Simulation summary

Hf₅Cr in Cmmm, keeping the Ti₅Cr lattice | PET-OMat-S (machine-learned potential) | wavenumber of the lowest-lying optical phonon at the Brillouin zone centre (negative if imaginary) 65.67 cm⁻¹
LiRuF6 in P312, +1% biaxial strain in the (11-20) plane | r²SCAN | wavenumber of the lowest-lying optical phonon at the Brillouin zone centre (negative if imaginary) 122.9 cm⁻¹